Calculated properties

Calculations on Li3V2F8 (space group P2_1/c) with r2SCAN+U yield an avg. Bader vol. (Li) of 3.0 Å^3, an avg. Bader vol. (V) of 8.9 Å^3 and an avg. Bader vol. (F) of 14.0 Å^3.

Calculations on YW4B (space group Cm) with r2SCAN (remark: the magnetic order is undecided) yield a magnetic moment of 0.0 μ_B/atom.